First-principles data

Task: estimate the r²SCAN result for Sr$_3$Nb$_2$CS$_4$ (#63).
Answer: ΔE$_f$ -1.8 eV/atom

Task: estimate the r²SCAN result for divanadium phosphide (#62).
Answer: compression modulus 219 GPa

Q: What does r²SCAN+rVV10 shifted to the HSE06 gap give for SnSb2F8 (C2/m)?
A: The RI (long-wavelength limit) is 1.75, the optical dielectric constant is 3.05, the RI at 589 nm is 1.78, the long-wavelength birefringence is 0.090, the birefringence at 589 nm is 0.098 and the V$_d$ is 27.

Task: estimate the r²SCAN+rVV10 with HSE06 band edges result for Na$_\text{i}$ in NaBr·2H$_2$O (#14) (at the chemical potential limit most favorable to the defect) (remark: further charges may be stable).
Answer: defect formation energy of the +1 charge state for E$_F$ at the valence band edge -2.13 eV